Calculated properties

Formula  Symmetry  System  Method  Remark  Result
LiNi2Cu3  R-3m  (0001) surface  RPBE  relaxed again to a volume 9% larger than its try's  adsorption energy of O by RPBE 0.475 eV; adsorption energy of OOH by RPBE 3.15 eV; adsorption energy of O less that of OOH by RPBE -2.68 eV
Ti₄Cu₂In₅ (101̄) surface  P2/m  -  RPBE  -  adsorption energy of O by RPBE -1.59 eV; adsorption energy of CO by RPBE -1.07 eV; adsorption energy of O less that of CO by RPBE -0.53 eV